Al1 Ga3 In4 N8 (Pm, No. 6)
functional: PET-OMAD-S (machine-learned potential)
unit cell volume: 211.2 Å³
number of atoms in the cell: 16

Bi4 Sn1 Te7 (P-3m1, No. 164)
functional: rev-vdW-DF2
unit cell volume: 412.6 Å³
number of atoms in the cell: 12

Ba2GdPaO6 (P21/c)
functional: r²SCAN
unit cell volume: 340.4 Å³
number of formula units Z: 2

Ga3 In2 N5 (P21, No. 4)
functional: r²SCAN
unit cell volume: 1031 Å³
number of formula units Z: 8

In1 N2 Sc1 (R-3m, No. 166)
functional: PET-OMAD-S (machine-learned potential)
unit cell volume (hexagonal axes, 12 atoms): 142.1 Å³

S2 Se1 Te1 Ti2 (P3m1, No. 156)
functional: vdW-DF3-opt2
unit cell volume: 127.1 Å³
number of formula units Z: 1
volume per atom: 21.18 Å³

ScBN2 (P-6m2)
functional: PBEsol
unit cell volume: 41.00 Å³
number of formula units Z: 1

Ge2 N4 W1 (P63/mmc, No. 194)
functional: r²SCAN
unit cell volume: 161.3 Å³
number of atoms in the cell: 14

Mn5 Nb5 Si6 (P31m, No. 157)
functional: MACE-MPA-0 (machine-learned potential)
unit cell volume (Z = 1): 231.3 Å³
volume per atom: 14.46 Å³

SnGe (F-43m)
functional: GFN1-xTB (tight binding)
unit cell volume: 226.1 Å³
number of formula units Z: 4

Cs2 Se1 (P63/mmc, No. 194)
functional: PBE+D3(BJ)
unit cell volume (6 atoms): 242.2 Å³
volume per atom: 40.36 Å³

Al3 Ga1 La4 (C2/m, No. 12)
functional: PET-OMAD-S (machine-learned potential)
unit cell volume: 399.8 Å³
number of atoms in the cell: 16
volume per atom: 24.99 Å³

CsLiSe (P4/nmm)
functional: rSCAN
unit cell volume: 175.7 Å³
number of atoms in the cell: 6

Cd1 Na2 Sn1 Te4 (I-42m, No. 121)
functional: MACE-MPA-0 (machine-learned potential)
unit cell volume (Z = 2): 516.2 Å³
volume per atom: 32.26 Å³

BaMgBeTe3 (Cmcm)
functional: r²SCAN
unit cell volume (24 atoms): 717.6 Å³

Au1 B2 Ti2 (Cmmm, No. 65)
functional: PBEsol
unit cell volume: 115.3 Å³
number of formula units Z: 2

Na1 Pa1 S4 Tl2 (P2/m, No. 10)
functional: r2SCAN+rVV10
unit cell volume: 207.3 Å³
number of formula units Z: 1
volume per atom: 25.91 Å³

Nb4 O10 Rb1 (P-1, No. 2)
functional: r²SCAN
unit cell volume (30 atoms): 512.7 Å³

Ca3 La4 Mg3 (P2/m, No. 10)
functional: HISS
remark: doubtful: the cells may differ in a second way, such as a distortion that only some of them made, so their differences needn't come from the stated change
unit cell volume: 360.1 Å³
number of formula units Z: 1

V (Im-3m)
functional: PBEsol
unit cell volume (2 atoms): 25.89 Å³
volume per atom: 12.94 Å³

Fe4 Ga1 O12 Y3 (I-42d, No. 122)
functional: r2SCAN+U
unit cell volume: 1896 Å³
number of atoms in the cell: 160

Ag1 S2 Ti1 (P63/mmc, No. 194)
functional: PBEsol
unit cell volume: 146.2 Å³
number of atoms in the cell: 8
volume per atom: 18.27 Å³

Ag2 Al2 S3 Se1 (C2, No. 5)
functional: HISS
unit cell volume (16 atoms): 352.0 Å³

Cl5 O4 P1 (I-4, No. 82)
functional: r2SCAN+D4
unit cell volume: 399.8 Å³
number of formula units Z: 2